Compound; Space group; Theory; Result
Ba2Pd4AuGa3; P-4m2, #115; r2SCAN; "energy above hull 112 meV/atom; cohesive energy 3.91 eV/atom; states at Fermi level 0.45 per eV per atom; unenhanced Sommerfeld coefficient 10.5 mJ/(mol K²); density 8.53 g/cm³; formation energy with spin-orbit coupling -0.661 eV/atom"
RhPtAu2Bi6; P21/c, #14; r2SCAN+rVV10; "energy above hull 82 meV/atom; cohesive energy 3.56 eV/atom; states at Fermi level 0.48 per eV per atom; unenhanced Sommerfeld coefficient 11.2 mJ/(mol K²); density 12.97 g/cm³; formation energy with spin-orbit coupling -0.006 eV/atom"
ScMg5; C2/m, #12; r2SCAN; "energy above hull 23 meV/atom; cohesive energy 2.10 eV/atom; states at Fermi level 0.52 per eV per atom; unenhanced Sommerfeld coefficient 7.44 mJ/(mol K²); density 2.02 g/cm³"
Zr6CO2; P-31m; r2SCAN; "energy above hull 71 meV/atom; cohesive energy 6.79 eV/atom; states at Fermi level 0.82 per eV per atom; unenhanced Sommerfeld coefficient 17.46 mJ/(mol K²); density 6.71 g/cm³"